At the DFT-PBE level, A15 Mo3Ge [Pm-3n] (remark: doubtful) shows a density of states within about 0.2 eV of the Fermi level of 0.468 states/eV per atom. At the DFT-PBEsol level, the (11-20) surface of Sr2N [R-3m] (3.8 Å film) shows a work function of 1.88 eV. According to DFT-PBEsol, CdZnTe<sub>2</sub> [P3m1] (using the HgZnTe<sub>2</sub> cell parameters) has a mean electron mass of 0.07 m_e. Experimentally, Sc (P63/mmc) has a = 3.309, c = 5.268 Å (hexagonal close packed, 298 K, average of several determinations) and a density of 2.99 g/cm³ (α, 293 K). According to DFT-PBEsol, hcp Sc [P63/mmc] has a lattice constant a of 3.277 Å, a lattice constant c of 5.082 Å, a density of 3.159 g/cm³ and a mean distance to the nearest neighbour of 3.168 Å.